First-principles data

MoRuCo (space group P21/m) by GGA-PBEsol => calculated bandgap 0.00 eV
Bi2Se2S (space group R-3m) by r2SCAN+rVV10 => vibrational free energy at 50 K 20 meV/atom, vibrational free energy at 100 K 13 meV/atom, vibrational free energy at 200 K -15 meV/atom, vibrational free energy at 298 K -55 meV/atom, vibrational free energy at 600 K -221 meV/atom, vibrational free energy at 1000 K -501 meV/atom
Ni2RhCu5 (space group C2/m) by r²SCAN => 3d orbital population per Ni atom (occupied states) 8.9, barycentre of the filled part of the Ni 3d band referenced to the Fermi energy -1.47 eV, 4d orbital population per Rh atom (occupied states) 8.5, barycentre of the filled part of the Rh 4d band referenced to the Fermi energy -2.63 eV, 3d orbital population per Cu atom (occupied states) 9.7, barycentre of the filled part of the Cu 3d band referenced to the Fermi energy -2.88 eV
YV6Ge6 (space group Immm) by r²SCAN => reflectivity at 450 nm 43 %, reflectivity at 550 nm 45 %, reflectivity at 633 nm 47 %, reflectivity at 650 nm 48 %
intermetallic BaPd4Bi2 (space group P42/mnm), neutral Bi monovacancy (V_Bi), 28-atom simulation cell by r2SCAN+SOC => DOS near EF (about ±0.4 eV) 0.540 states/eV per atom
lanthanum silver chloride (LaAg3Cl6) (space group R-3) by r2SCAN+rVV10 => energy separation between the two highest valence bands 0.00 eV
P2O3 (space group P21) by r2SCAN+rVV10 => density 2.51 g/cc, energy relative to competing phases 57 meV/atom, cohesive energy of the solid 4.89 eV/atom [measured: P2O3 (P21/m): density 2.135 g/cm³ (294 K, dilatometry), cohesive energy 4.5538 eV per atom (enthalpy of atomisation at 298 K)]
intermetallic Sc2NbZn6 (space group P6/mmm) by r²SCAN => 3d orbital population per Sc atom (occupied states) 2.2, barycentre of the filled part of the Sc 3d band referenced to the Fermi energy -1.78 eV, 4d orbital population per Nb atom (occupied states) 4.9, barycentre of the filled part of the Nb 4d band referenced to the Fermi energy -1.74 eV, 3d orbital population per Zn atom (occupied states) 9.9, barycentre of the filled part of the Zn 3d band referenced to the Fermi energy -7.36 eV
MnPt3O8 (space group R-3m) by r2SCAN+rVV10 => single-layer ionisation potential 7.49 eV, monolayer electron affinity χ 5.75 eV, layer thickness between outermost atomic planes 1.95 Å, strain ε of the layer when freed from the bulk -0.3 %, bulk interlayer spacing 4.26 Å, d_min (interlayer, atom to atom) 2.91 Å
half-Heusler NbRuSb (space group F-43m), C-for-Sb substitution (C_Sb) by r2SCAN with HSE06 band edges => trap level Et − Ev (+/0) 0.41 eV, trap depth Ec − Et (+/0) 0.61 eV, trap level Et − Ev (0/−) 0.47 eV, trap depth Ec − Et (0/−) 0.55 eV
Ba2SrCl6 (space group P-62m) by r2SCAN+D3(BJ) => softest optical mode frequency at q = 0 (negative if unstable) 57.82 cm⁻¹, mean electronic dielectric constant ε∞ 3.130, n∞ (orientational average) 1.769, Δn (ne − no) -0.028
amorphous Al45Mg29Hf14Si12 oxide by r2SCAN with HSE06's shift (remark: a learned potential made the glass) => calculated optical band gap (Tauc) 5.846 eV, RI at 633 nm 1.718
P-4m2 AlInP2(112) [zincblende (110)] on P63/mmc WSe2(0001) by r2SCAN+rVV10 => ideal work of separation 0.264 J/m^2, minimum atom–atom distance between film and substrate 3.43 Å, interfacial dipole 0.119 eV
Mg2Ni3Sn3 (space group P63/mcm) by r²SCAN => modulus of the nickel nuclear quadrupole coupling e²Qq/h 6.76 MHz, highest Ni NQR frequency 3.73 MHz, Vzz(Sn) 17.4 ×10²¹ V/m², Sn quadrupolar asymmetry parameter ηQ 0.84
Tl2LiAgThO4 (space group Cm) by mTASK (remark: doubtful) => effective mass of electrons 1.15 m0
ScWIr6 (space group P4/mmm) by r²SCAN => lightness (L*) 83, a* (CIELAB colour) -2, yellowness (b*) -2, colour coordinate C* (CIELAB) 3
strontium sulfide (SrS3) (space group Aea2), F-for-S substitution (F_S), 8b site (0.14, 0.17, 0.64), under growth conditions most favorable to the defect by r2SCAN+rVV10 with HSE06 band edges (remark: further charges may be stable) => formation energy with the Fermi level at midgap 0.26 eV
sodium lithium lead bromide (NaLiPb2Br6) (space group R3) by r2SCAN+rVV10 => modulus of the lithium nuclear quadrupole coupling e²Qq/h 0.0095 MHz, highest Li NQR frequency 0.0048 MHz
rubidium nickel manganese sulfide (Rb2NiMnS4) (space group Fddd) by r2SCAN+rVV10 => average Rb Bader charge 0.83 e, average Ni Bader charge 0.63 e, average Mn Bader charge 1.16 e, average S Bader charge -0.86 e
SiGe (space group P63mc), +0.5% biaxial strain in the (10-10) plane by r²SCAN => calculated bandgap 0.66 eV [measured: Si0.5Ge0.5 (alloy, amorphous): optical gap 1.45 eV (film, hydrogenated a-Si,Ge:H, about 50 at.% Ge, glow discharge, Tauc plot)]
β-cristobalite AlPO4 by r²SCAN (remark: without LO-TO splitting) => maximum zone-center phonon frequency (no LO-TO splitting) 1196 cm⁻¹
CuCoAs2O7 (space group P1) by r2SCAN+U => G 46.1 GPa, modulus of elasticity 121 GPa, ν 0.31, density 4.84 g/cc, hydrostatic bulk modulus 105 GPa, universal elastic anisotropy index 0.41
intermetallic Mg3RhGa2 (space group Immm) by r²SCAN => mean Bader basin volume V_Bader of Mg 7.0 Å³, mean Bader basin volume V_Bader of Rh 26.6 Å³, mean Bader basin volume V_Bader of Ga 29.8 Å³
fcc Ag(111) deposited on tetragonal ZnGeP2(110) by r2SCAN+rVV10 with HSE06 band edges (remark: this method failed a lab check: a barrier's change between two metals on one substrate) => Schottky barrier height for electrons 1.20 eV, Schottky barrier height for holes 0.66 eV